Computed values

SrMg4Si3 (space group P4/mmm) | DFT-r2SCAN | shear modulus of elasticity: 46.7 GPa | Young's modulus: 110 GPa | negative ratio of transverse to axial strain: 0.18 | mass per unit volume: 2.54 g/cm³ | inverse volume compressibility: 57.3 GPa | universal anisotropy index A^U: 0.06
PbBi2Po4 (space group R-3m), ultrathin sheet, N = 2 layers | DFT (LDA) | energy of cleavage: 0.39 J m⁻²
NaBi2FeO6 (space group P21) | r2SCAN+U | mass per unit volume: 7.75 g/cm³
BaB2SnO6 (space group R-3), Bi substituting for Sn, 1 in 4 | DFT-HSE06 | theoretical largest Eg near the Fermi energy: 3.248 eV | theoretical occupied-unoccupied gap: 1.093 eV | cell spin magnetic moment: 1 μ_B | highest spin magnetic moment among all atomic sites: 0.213 μ_B